At the DFT-PBE level, spinel In2CdO4 shows a unit cell volume of 812.6 Å³ and a number of formula units Z of 8.
At the DFT-PBE level, MoHfN2 (P-6m2, no. 187) shows a unit cell volume (Z = 1) of 43.45 Å³ and a volume per atom of 10.86 Å³.